Computed values

compound	symmetry	case	method	remark	result
Mo4Al3Ge5	P1	-	DFT-r2SCAN	-	atomic volume 14.9 Å³ per atom
rock-salt holmium monoselenide	-	-	DFT-r2SCAN	-	F_vib(50 K) 22 meV atom⁻¹; F_vib(100 K) 16 meV atom⁻¹; F_vib(200 K) -11 meV atom⁻¹; F_vib(298 K) -48 meV atom⁻¹; F_vib(600 K) -208 meV atom⁻¹; F_vib(1000 K) -480 meV atom⁻¹
Co₂MgNb	No. 225	-	MACE-MPA-0 (machine-learned potential)	-	atomic volume 13.9 Å³ per atom
BrClH₂K₄O₂	No. 6	-	DFT-PBEsol	-	G_VRH 6.78 GPa; isotropic Young's modulus in the Voigt–Reuss–Hill (VRH) scheme 18.16 GPa; Hill-averaged Poisson ratio 0.340; isotropic aggregate VP 3.438 km/s; shear sound speed (polycrystalline) 1.694 km/s
AuIr₂La₆Rh	No. 146	-	DFT-r2SCAN	-	density ρ 8.00 g/cc
Co₄Zr₅	No. 12	-	DFT-r2SCAN	-	E_f -0.13 eV per atom
DyZn₂	No. 74	-	DFT-r2SCAN	-	C44 41.2 GPa; C55 58.1 GPa; C66 40.4 GPa
CS₂Sc₃	No. 71	-	DFT-r2SCAN	-	spectral extent of optical hyperbolicity 0.18 eV; absorptive part ε2 of the interband dielectric function averaged from 800 to 2500 nm 1.1
CrIrO₆Tl	No. 149	-	SOGGA	doubtful	magnetic moment per atom 0.02 μ_B/atom
O₆RuSr₄	No. 167	at 600 K	DFT-r2SCAN	-	median mean free path of heat-carrying phonons 12 nm; median heat-carrier speed 2.9 km/s; median lifetime of the phonons responsible for heat conduction 3.1 ps
C₂OTi₄	No. 12	-	DFT-r2SCAN	-	reflectance at 450 nm 40 %; reflectance at 550 nm 46 %; reflectance at 633 nm 53 %; reflectance at 650 nm 53 %
Pd₃ZnZr₂	No. 99	-	DFT-r2SCAN	-	calculated E_gap 0.00 eV
Ag₂Br₆Ru	No. 225	on the lattice of K2RuBr6	PBEsol+SOC	-	magnetic moment per atom 0.22 μ_B/atom
Ca₂Ir₃Zn	No. 166	193Ir Mössbauer spectrum	DFT-r2SCAN	-	isomer shift at Ir nuclei with respect to a metallic Ir absorber 0.98 mm/s
ZrTi3N4	Cmmm	-	DFT-r2SCAN	-	λe-ph 0.82; relative contribution of the three lowest phonon branches to λ 31 %; superconducting Tc 13 K; Tc (anisotropic) 13 K; Tc^McMillan 14 K; Allen–Dynes Tc 15 K
MgPd(110) on rhombohedral MoS₂(0001)	-	-	r²SCAN+rVV10	this method failed a lab check: work of separation	ideal work of separation (W_sep) 0.919 J m⁻²
MgO₆Rh₂Ru	No. 146	-	DFT-r2SCAN	-	abs(CQ) for Ru 198 MHz; highest-frequency Ru NQR line 59.0 MHz
Y2Co2In2C	C2/m	-	DFT-r2SCAN	-	average Bader volume per Y atom 16.3 Å^3; average Bader volume per Co atom 15.8 Å^3; average Bader volume per In atom 27.2 Å^3; average Bader volume per C atom 14.1 Å^3
LuNbO4	P2/c	Zr on Lu's site, in the growth that favours it most	r²SCAN with HSE06 band edges	further charges may be stable	ΔHf (EF = E_VBM + Eg/2) -1.24 eV
C₂LaNaO₆	No. 26	at 300 K	DFT-r2SCAN	-	volumetric heat capacity at constant volume 2.24 MJ/(m³ K)
BCa₂Ir₂	No. 71	193Ir Mössbauer spectrum	DFT-r2SCAN	-	isomer shift at Ir nuclei with respect to a metallic Ir absorber 0.64 mm/s
InₓAl₁₋ₓN (x = 0.375)–GaN heterointerface on a (0001) ZnO substrate	-	-	HSE06 + spin-orbit coupling	-	calculated band gap of the first layer 2.837 eV; calculated band gap of the second layer 3.036 eV
La5AuSe8	I-4	-	r²SCAN+rVV10	-	me* (DOS) 1.7 m_e; 300 K effective density of conduction-band states NC 5.5e+19 per cm³; CB1–CB2 separation 0.03 eV; effective hole mass 0.99 m_e; m*_DOS,h 2.6 m_e; VB effective density of states at 300 K 1.1e+20 per cm³
AgF₆RhZn	No. 163	-	DFT-r2SCAN	-	Fröhlich coupling constant α for electrons 7.66; hole Fröhlich parameter αh 7.08; averaged LO-phonon energy ELO 34 meV